DFT results

crystal & symmetry & functional & result \\
\hline
AgAu2Sn & Cmc21 & DFT-HSE06 & volume of the unit cell (Z = 4) 316.1 Å³; volume per atom 19.75 Å³ \\
RbOH·4H2O & Amm2 & r2SCAN+rVV10 & unit-cell volume 249.3 Å³; number of atoms in the cell 30 \\
monoclinic Sc3Ga2N5 & C2/m, No. 12 & DFT-HSE06 & unit cell volume 213.2 Å³; number of formula units Z 2 \\
tetragonal Tl2SiO3 & P4/n, No. 85 & DFT-r2SCAN & unit cell volume (48 atoms) 1027 Å³ \\
AlBN2 & Cm & DFT (LDA) & unit-cell volume (Z = 2) 70.31 Å³ \\
monoclinic Cd6CuLi3 & P21/m, No. 11 & r2SCAN+rVV10 & volume of the conventional unit cell 356.2 Å³; number of atoms in the cell 20 \\
Ca4As2HBr & R-3m & DFT-r2SCAN & cell volume (hexagonal axes, 24 atoms) 612.3 Å³; volume per atom 25.51 Å³ \\
CuNiAl3 & P3m1 & SevenNet-0 (machine-learned potential) & cell volume V 71.89 Å³; number of formula units Z 1 \\
cubic PdYAs & F-43m, No. 216 & DFT-PBEsol & unit-cell volume (Z = 4) 249.2 Å³ \\
Heusler Ni2LiGe & - & DFT-r2SCAN & unit-cell volume 177.1 Å³; number of formula units Z 4 \\
rhombohedral FeLiF6 & R-3, No. 148 & DFT-PBEsol & volume of the conventional unit cell (hexagonal axes) 284.7 Å³; number of formula units Z 3; volume per atom 11.86 Å³ \\
trigonal ZnMgO2 & P3m1, No. 156 & SevenNet-0 (machine-learned potential) & unit cell volume (4 atoms) 49.24 Å³; volume per atom 12.31 Å³ \\
Ag6CuF8 & C2/m & DFT-r2SCAN & unit cell volume (30 atoms) 425.7 Å³; volume per atom 14.19 Å³ \\
EuYB2O6 & Fm-3m & DFT-r2SCAN & unit cell volume (Z = 4) 338.4 Å³ \\
LiTiVO4 & Imma & r2SCAN+U & cell volume 294.0 Å³; number of atoms in the cell 28 \\
Co4FeNi3 & Im-3m & DFT-PBEsol & unit cell volume (Z = 2) 170.2 Å³ \\
cubic Al4MgY & F-43m, No. 216 & MACE-MPA-0 (machine-learned potential) & cell volume V 469.2 Å³; number of formula units Z 4; volume per atom 19.55 Å³ \\
trigonal ytterbium oxysulfide & P-3m1, No. 164 & DFT-PBEsol & conventional cell volume (Z = 1) 75.17 Å³ \\
tetragonal MgLiNaSe2 & I-4m2, No. 119 & DFT-PBEsol & unit cell volume 226.2 Å³; number of atoms in the cell 10; volume per atom 22.62 Å³ \\
tetragonal CuLa4 & I4/m, No. 87 & DFT-r2SCAN & unit cell volume 327.0 Å³; number of atoms in the cell 10 \\
hexagonal vanadium monoarsenide & P63/mmc, No. 194 & DFT-PBEsol & unit cell volume (4 atoms) 58.40 Å³ \\
cubic IrV3 & Fm-3m, No. 225 & PET-MAD-S 1.6 (machine-learned potential) & unit-cell volume (16 atoms) 214.9 Å³; volume per atom 13.43 Å³ \\
hexagonal GaCo3Ge2 & P6/mmm, No. 191 & MACE-MPA-0 (machine-learned potential) & cell volume V 83.58 Å³; number of atoms in the cell 6; volume per atom 13.93 Å³ \\
monoclinic In2Sc2P3F3 & C2, No. 5 & DFT-HSE06 & cell volume (Z = 2) 410.3 Å³; volume per atom 20.52 Å³ \\
tetragonal AuPd2Co & P4/mmm, No. 123 & DFT-r2SCAN & conventional cell volume (4 atoms) 58.88 Å³; volume per atom 14.72 Å³ \\
tetragonal Ti4Si3GeSe4 & I-42m, No. 121 & DFT-PBEsol & unit cell volume 382.3 Å³; number of atoms in the cell 24; volume per atom 15.93 Å³ \\
tetragonal NiPtW & I4mm, No. 107 & r2SCAN+rVV10 & unit cell volume (Z = 2) 81.80 Å³ \\
KSbO3-type Ir3Bi3O11 & - & DFT-r2SCAN & unit cell volume (Z = 4) 831.0 Å³; volume per atom 12.22 Å³ \\
tetragonal CaSiAs2 & I-42d, No. 122 & r2SCAN+rVV10 & cell volume V (16 atoms) 379.5 Å³ \\
tetragonal Ni5GeB & P4/mmm, No. 123 & DFT-r2SCAN & volume of the conventional unit cell (Z = 1) 71.96 Å³ \\
cubic AuPdSrBa & F-43m, No. 216 & DFT-r2SCAN & unit cell volume 456.8 Å³; number of formula units Z 4 \\
rhombohedral AlScZnMgSe5 & R3m, No. 160 & optB86b-vdW & unit cell volume (hexagonal axes) 657.2 Å³; number of atoms in the cell 27; volume per atom 24.34 Å³ \\